Computed values

Hf3RhAu2Al3 in P-62m by DFT-r2SCAN => nearest neighbours (Au–Al) 2.60 Å, nearest neighbours (Rh–Al) 2.60 Å, nearest neighbours (Hf–Rh) 2.75 Å
SnGeO₄ in P2₁/c by rigid-ion Morse (force field) => highest zone-centre vibration of the computed cell 858.3 cm⁻¹, energy of mixing from SnO2 and GeO2 in the Pa-3 structure -30.59 meV/atom